Computed values

Na3Fe(CO3)(PO4) [P21/m] / r2SCAN+U / formation energy -2.16 eV per atom
orthorhombic CsCuScS3 [Cmcm, no. 63] / r2SCAN+rVV10 / formation energy -1.44 eV per atom
orthorhombic Sr3SnOS4 [Pnma, no. 62] / DFT (r2SCAN) / formation energy -1.91 eV per atom
Nb3Au [Pm-3n] / vdW-DF3-opt2 / formation energy -0.11 eV per atom
hexagonal YbNiAl [P-62m, no. 189] / BEEF-vdW (remark: doubtful: it includes the strain energy of another functional's geometry) / formation energy -0.43 eV per atom
Rb2GaScO4 [P2/m] / DFT (r2SCAN) / formation energy -2.32 eV per atom
trigonal LuSnSbO6 [P312, no. 149] / DFT (r2SCAN) / formation energy -2.17 eV per atom
Ti6BAs2 [P-62m] / DFT (r2SCAN) / formation energy -0.88 eV per atom
rhombohedral ordered CuIn0.5Ga0.5O2 [R-3m, no. 166] / optB88-vdW (remark: doubtful: it includes the strain energy of another functional's geometry) / formation energy -1.31 eV per atom
Zr3BeAlC4 [R3m] / r2SCAN+rVV10 / formation energy -0.78 eV per atom
cubic RhAl2 [Fm-3m, no. 225] / hybrid DFT (HSE06) / formation energy -0.83 eV per atom
orthorhombic SnNbGe2 [Pmc21, no. 26] / DFT (PBEsol) / formation energy -0.06 eV per atom